Computed values

Zr4AuIn3 in P4/mmm by vdW-DF2 → average DOS within approximately ±0.2 eV of the Fermi level 0.749 states/eV per atom
Ag5La in P6/mmm, no. 191 by WC → average DOS within approximately ±0.2 eV of the Fermi level 0.631 states/eV per atom
RhGa3 in P42/mnm, (100) surface, 16.2 Å film by HSE → average DOS within approximately ±0.2 eV of the Fermi level 0.251 states/eV per atom
TaPtCoZn in F-43m by GGA-PBEsol (remark: not the ground state) → average DOS within approximately ±0.2 eV of the Fermi level 0.775 states/eV per atom, mean magnitude of the group velocity on the Fermi surface 2.527 10⁵ m/s, near-E_F spin polarization -19.92 %, elastic tensor component C11 177.4 GPa, elastic tensor component C12 240.8 GPa, elastic tensor component C44 104.0 GPa
CsCl-type PdMn, strained +5.4% in shear between [110] and [001] by rVV10 (remark: not the ground state) → average DOS within approximately ±0.2 eV of the Fermi level 0.605 states/eV per atom, near-E_F spin polarization -55.16 %, maximum atom-resolved spin moment 3.888 μB, E_strain 11.09 meV per atom, shearing stress 4.216 GPa [experimental value: unstrained PdMn (P4/mmm): ordered moment 4.4 μB (for Mn, neutron diffraction)]
beta-Sn in I41/amd, -1.2% uniaxial strain along [001] by r²SCAN → average DOS within approximately ±0.2 eV of the Fermi level 0.442 states/eV per atom, mean magnitude of the group velocity on the Fermi surface 13.42 10⁵ m/s, E_strain 0.881 meV per atom, tension-positive uniaxial stress -0.658 GPa
TiZrBi in P4/nmm by r²SCAN → average DOS within approximately ±0.2 eV of the Fermi level 1.292 states/eV per atom
Ni5TiSb in P4/mmm, no. 123 by WC → average DOS within approximately ±0.2 eV of the Fermi level 0.625 states/eV per atom
Hf3Y2N4 in P-3m1, no. 164 by HSEsol → average DOS within approximately ±0.2 eV of the Fermi level 0.208 states/eV per atom
IrTi2Si5 in C222, no. 21 by WC → average DOS within approximately ±0.2 eV of the Fermi level 0.483 states/eV per atom
ZrHfGe2 in R-3m, no. 166 by GGA-PBEsol → average DOS within approximately ±0.2 eV of the Fermi level 0.252 states/eV per atom, mean magnitude of the group velocity on the Fermi surface 4.837 10⁵ m/s, isotropic shear modulus μ (Hill approximation) 50.35 GPa, Young's modulus (Voigt–Reuss–Hill average) 132.8 GPa, elastic tensor component C11 189.0 GPa, elastic tensor component C12 71.00 GPa
GaCdNi in Amm2, no. 38 by HSE (remark: doubtful: the k-mesh, or the interpolation on it, may be too coarse) → average DOS within approximately ±0.2 eV of the Fermi level 0.318 states/eV per atom
La4CuZn in P4/mmm, (110) surface, 5.2 Å film by GGA-PBEsol → average DOS within approximately ±0.2 eV of the Fermi level 1.444 states/eV per atom
SnIn5Au3(010) slab in Imm2, no. 44, 13.9-Å-thick slab by r2SCAN+SOC → average DOS within approximately ±0.2 eV of the Fermi level 0.387 states/eV per atom
Co7Ti2 in Fmmm, no. 69 by r²SCAN (remark: doubtful) → average DOS within approximately ±0.2 eV of the Fermi level 0.888 states/eV per atom, near-E_F spin polarization -47.08 %, maximum atom-resolved spin moment 1.816 μB
CrCoCl6 in R-3, no. 148 by GGA-PBEsol → average DOS within approximately ±0.2 eV of the Fermi level 0.739 states/eV per atom, near-E_F spin polarization -96.93 %, maximum atom-resolved spin moment 2.455 μB
TiV4Cr in C2/m by SCAN+rVV10 → average DOS within approximately ±0.2 eV of the Fermi level 1.499 states/eV per atom
AlIn2Zr(100) slab in I4/mmm, no. 139, 4.1-Å-thick slab by DFT-LDA (remark: doubtful) → average DOS within approximately ±0.2 eV of the Fermi level 0.772 states/eV per atom
Ga2HgCoSr in P4/mmm, no. 123 by DFT-LDA → average DOS within approximately ±0.2 eV of the Fermi level 0.560 states/eV per atom
ZnVNb2 in P4/mmm, no. 123 by GGA-PBEsol → average DOS within approximately ±0.2 eV of the Fermi level 0.852 states/eV per atom, mean magnitude of the group velocity on the Fermi surface 3.345 10⁵ m/s, orientationally averaged unscreened plasma frequency 4.871 eV, ω_p (basal plane) 5.097 eV, ħω_p,c 4.383 eV, ρ_0λ averaged over transport directions 8.540 10⁻¹⁶ Ω m²
AlIrRhTa in Pmmm, no. 47 by rMS-RPBEl → average DOS within approximately ±0.2 eV of the Fermi level 0.666 states/eV per atom, mean magnitude of the group velocity on the Fermi surface 4.093 10⁵ m/s
MoZrN2 in Pmmn, no. 59 by HISS+SOC → average DOS within approximately ±0.2 eV of the Fermi level 0.414 states/eV per atom
SrAgZnGa in R3m, on the lattice of SrPdZnGa by TM → average DOS within approximately ±0.2 eV of the Fermi level 0.501 states/eV per atom, mean magnitude of the group velocity on the Fermi surface 5.768 10⁵ m/s
CuRh4Zr5(110) slab in P4/mmm, no. 123, 9.3-Å-thick slab by SG4 → average DOS within approximately ±0.2 eV of the Fermi level 0.833 states/eV per atom